formula & symmetry & functional & remark & result \\
\hline
rhombohedral Mg$_7$B$_{10}$O$_2$ & R$\bar{3}$m & DFT (r2SCAN) & - & unit cell volume (hexagonal axes) 543.2 Å³; number of formula units Z 3 \\
PbCd4Se5 & Imm2 & PET-MAD-S 1.6+D3(BJ) (machine-learned potential) & - & unit cell volume (20 atoms) 605.8 Å³; volume per atom 30.29 Å³ \\
tetragonal K$_2$CdO$_2$ & I4/mmm & PET-OMat-S (machine-learned potential) & - & unit cell volume (Z = 2) 225.0 Å³; volume per atom 22.50 Å³ \\
orthorhombic CoAsS & Pca2$_1$ & r2SCAN+rVV10 & - & unit cell volume (12 atoms) 170.3 Å³ \\
Tl2HgSiS4 & I-42m & r2SCAN+rVV10 & - & unit cell volume 387.5 Å³; number of atoms in the cell 16 \\
Sc10In3Te3 & P-62m & r2SCAN+rVV10 & - & unit cell volume 366.2 Å³; number of atoms in the cell 16 \\
monoclinic MgAl$_2$GeO$_6$ & P2$_1$/c & DFT (r2SCAN) & - & unit cell volume (40 atoms) 402.0 Å³ \\
orthorhombic La$_3$AlGe$_3$ & Imm2 & r2SCAN+rVV10 & - & unit cell volume (Z = 2) 356.0 Å³ \\
tetragonal BeSiAs$_2$ & P$\bar{4}$2c & DFT (r2SCAN) & - & unit cell volume 303.0 Å³; number of formula units Z 4 \\
trigonal Ti$_3$O & P$\bar{3}$1m & DFT (r2SCAN) & - & unit cell volume (Z = 2) 108.8 Å³ \\
trigonal TaW$_3$S$_7$Se & P3m1 & GFN1-xTB (tight binding) & - & unit cell volume 205.4 Å³; number of atoms in the cell 12 \\
triclinic CdAl$_2$SeTe$_3$ & P1 & PET-OMat-S (machine-learned potential) & - & unit cell volume 224.4 Å³; number of atoms in the cell 7; volume per atom 32.06 Å³ \\
zircon-type YAsO$_4$ & - & MACE-MPA-0 (machine-learned potential) & - & unit cell volume 329.4 Å³; number of formula units Z 4 \\
tetragonal YCr$_2$SiP & I4mm & r2SCAN+rVV10 & not the ground state & unit cell volume 159.8 Å³; number of atoms in the cell 10; volume per atom 15.98 Å³ \\
tetragonal Al$_2$CS & I$\bar{4}$2d & DFT (r2SCAN) & - & unit cell volume (16 atoms) 243.4 Å³; volume per atom 15.21 Å³ \\
zinc-blende BP & F-43m & DFT (r2SCAN) & - & unit cell volume (Z = 4) 93.36 Å³; volume per atom 11.67 Å³ \\
orthorhombic Nd$_3$CuAl$_5$ & Pmma & DFT (r2SCAN) & - & unit cell volume (Z = 2) 406.4 Å³; volume per atom 22.58 Å³ \\
LiMgBN2 & I-4m2 & SevenNet-0 (machine-learned potential) & - & unit cell volume 129.2 Å³; number of atoms in the cell 10 \\
GaB3N2P2 & Pmm2 & rev-vdW-DF2 & - & unit cell volume 111.3 Å³; number of formula units Z 1 \\
rhombohedral LaClAt$_2$ & R3m & HSE06+D3 & - & unit cell volume (hexagonal axes) 480.5 Å³; number of formula units Z 3 \\
CdS & P-6m2 & PBE+D3(BJ) & - & unit cell volume (Z = 1) 40.90 Å³ \\
TaZrLa$_2$Ge$_2$ & #71 & DFT-PBEsol & - & unit cell volume (Z = 2) 281.1 Å³ \\
Hf2S & P-3m1 & r2SCAN+D3(BJ) & - & unit cell volume 57.18 Å³; number of formula units Z 1; volume per atom 19.06 Å³ \\
RhFeP2 & P21/m & DFT-PBEsol & - & unit cell volume 98.00 Å³; number of formula units Z 2 \\